strained cells' stresses (r2SCAN) predicts that Nb2Au3Cu3Se8 (P222) has a longitudinal modulus used as AMSET input of 64 GPa. strained cells' stresses (r2SCAN) predicts that SnCd2GeO6 (R3) (temperature: 300, bands: hse06, carriers: electrons, doping: 19) has a longitudinal modulus used as AMSET input of 232 GPa. strained cells' stresses (r2SCAN+rVV10) gives IrRhS3 (Pca21) (temperature: 600, bands: hse06, carriers: electrons, doping: 19) a longitudinal modulus used as AMSET input of 312 GPa. strained cells' stresses (r2SCAN+rVV10) predicts that Nb2SiTe4 (P21/c) (temperature: 600, bands: hse06, carriers: holes, doping: 19) has a longitudinal modulus used as AMSET input of 77 GPa. strained cells' stresses (r2SCAN) gives MgCu2SiSe2S2 (Pmn21) (temperature: 600, bands: hse06, carriers: electrons, doping: 19) a longitudinal modulus used as AMSET input of 110 GPa. strained cells' stresses (r2SCAN+rVV10) predicts that CuPt-ordered Ga0.5Al0.5As (R3m) has a longitudinal modulus used as AMSET input of 138 GPa. strained cells' stresses (r2SCAN+rVV10) predicts that Zn2AuGaTe4 (I-42m) (temperature: 600, bands: hse06, carriers: holes, doping: 19) has a longitudinal modulus used as AMSET input of 86 GPa. strained cells' stresses (r2SCAN+rVV10) predicts that In2Ag2Te3S (C2) has a longitudinal modulus used as AMSET input of 63 GPa.